Calculations on TiCo₂Si₄O₁₂ in P1̄ (scheme: MBD-FI, parts: layers) with HSE06 without dispersion (on r²SCAN+U+rVV10's structures) yield an exfoliation energy (HSE06, no vdW correction) of -2.7 meV Å⁻².